At the r2SCAN level, Ca5AuZn2(001) surface in I4/mcm, No. 140 (terminated by a half-occupied layer of Au over 2 Ca) shows a tensile surface stress averaged over directions of -1.3 N/m. At the r2SCAN level, NaCl-type TmAs(111) surface (terminated by a half-occupied layer of Tm over As) shows a tensile surface stress averaged over directions of -1.1 N/m. According to r²SCAN+rVV10, the (110) surface of Ba2TiAs3 in Cmcm (ending in Ba over As) has a tensile surface stress averaged over directions of 1.1 N/m. At the r²SCAN+rVV10 level, the (110) surface of ThTe2I2 in C2/m (ending in I over Te) shows a tensile surface stress averaged over directions of 0.1 N/m. At the r²SCAN+rVV10 level, Bi2InS4Cl(10-1) surface in C2/m, No. 12 (terminated by S over S and Bi) shows a tensile surface stress averaged over directions of 0.6 N/m. According to r2SCAN, CrB-type SrSi(010) surface (terminated by Sr over Si) has a tensile surface stress averaged over directions of 0.9 N/m. According to r²SCAN+rVV10, SrAl2Te2Se2(011) surface in Cccm, No. 66 (terminated by TeSe over SrAl2) has a tensile surface stress averaged over directions of 0.9 N/m. At the r²SCAN+rVV10 level, the (010) surface of AgGaTeS in Cc (ending in GaS over Te) shows a tensile surface stress averaged over directions of 0.6 N/m. According to r2SCAN, NbO2(001) surface in P2_1/c, No. 14 (terminated by O over O and Nb) has a tensile surface stress averaged over directions of 1.5 N/m. According to r2SCAN, Heusler ThAu2In(100) surface (terminated by a half-occupied layer of Au over ThIn) has a tensile surface stress averaged over directions of 0.3 N/m. At the r2SCAN level, SrGaGe(10-10) surface in P6_3/mmc, No. 194 (terminated by 0.5 Sr (out of 2 Sr) over Ga (out of GaGe), Ge (out of GaGe), 1.5 Sr (out of 2 Sr) and GaGe) shows a tensile surface stress averaged over directions of 1.1 N/m. According to r²SCAN+rVV10, Y6GaTe5(10-1) surface in C2/m, No. 12 (terminated by Y over Y4GaTe5) has a tensile surface stress averaged over directions of 1.3 N/m. At the r2SCAN level, Ba2YAg5S6(010) surface in C2/m, No. 12 (terminated by Ba2YAg5S6 over Ba2YAg5S6) shows a tensile surface stress averaged over directions of 0.3 N/m. At the r2SCAN level, the (100) surface of MoCr2C in Cmcm (ending in MoCr2C over MoCr2C) shows a tensile surface stress averaged over directions of 4.2 N/m. At the r2SCAN level, Ca2YIrO6(10-1) surface in P2_1/c, No. 14 (terminated by O over O, O and Ca) shows a tensile surface stress averaged over directions of 2.6 N/m. At the r2SCAN level, Ta5As4(110) surface in I4/m, No. 87 (terminated by TaAs over As) shows a tensile surface stress averaged over directions of -0.5 N/m. At the r2SCAN level, the (101) surface of Ni3Ge in I4/mmm (ending in half a plane of Ni over Ni and Ge) shows a tensile surface stress averaged over directions of 1.7 N/m. At the r2SCAN level, the (011) surface of Ca2P2S6 in P21/c (ending in CaS over 4 S) shows a tensile surface stress averaged over directions of 0.1 N/m. According to r2SCAN, trirutile CuTa2O6(110) surface (terminated by 3 O over Cu2Ta4O6) has a tensile surface stress averaged over directions of 2.7 N/m. At the r²SCAN+rVV10 level, the (1-10) face of kermesite (Sb2OS2) (terminated by S over a half-occupied layer of Sb, SbO and S) shows a tensile surface stress averaged over directions of 0.0 N/m. According to r2SCAN, tetragonal TiRh(001) surface (terminated by a half-occupied layer of Ti over Rh) has a tensile surface stress averaged over directions of 2.0 N/m. At the r2SCAN level, NdIrIn2(010) surface in Cmcm, No. 63 (terminated by Nd over 2 In) shows a tensile surface stress averaged over directions of 1.1 N/m. According to r²SCAN+rVV10, the (100) surface of C22H34Co2N2O20 in P-1 (ending in O (out of CO) over half a plane of H, O, CO, half a plane of H, H, C (out of CO) and C) has a tensile surface stress averaged over directions of 0.1 N/m. At the r2SCAN level, cubic ScN(210) surface (terminated by ScN over ScN) shows a tensile surface stress averaged over directions of 0.7 N/m. At the r2SCAN level, Ni3Sn-type MoRh3(10-11) surface (terminated by 2 Rh over MoRh) shows a tensile surface stress averaged over directions of 3.8 N/m. At the r2SCAN level, Zr5Sn3B(0001) surface in P6_3/mcm, No. 193 (terminated by a half-occupied layer of Zr2B over Zr3Sn3) shows a tensile surface stress averaged over directions of 1.1 N/m. According to r2SCAN, layered perovskite Sr2Nb2O7(010) surface in Cmc2_1, No. 36 (terminated by O over Sr, O and Nb) has a tensile surface stress averaged over directions of 0.1 N/m. At the r2SCAN level, the (111) surface of La6SnO12 in P-1 (ending in 3 O over O) shows a tensile surface stress averaged over directions of 0.8 N/m. At the r2SCAN level, RhIr5B4(20-1) surface in C2/m, No. 12 (terminated by a half-occupied layer of Rh over IrB) shows a tensile surface stress averaged over directions of 3.4 N/m. At the r2SCAN level, TaNb2B4(011) surface in Immm, No. 71 (terminated by a half-occupied layer of Ta over Nb) shows a tensile surface stress averaged over directions of 3.5 N/m. According to r2SCAN, hexagonal-diamond Ge(10-11) surface (terminated by Ge over Ge and Ge) has a tensile surface stress averaged over directions of 1.6 N/m. According to r2SCAN, the (10-10) surface of SrPdAs in P63/mmc (ending in As (out of PdAs) over Pd (out of PdAs) and 2 Sr) has a tensile surface stress averaged over directions of 0.1 N/m.